Simulation summary

1. Cs2Mg3SnP4 (Cm): r2SCAN+rVV10 bulk modulus B_0 39 GPa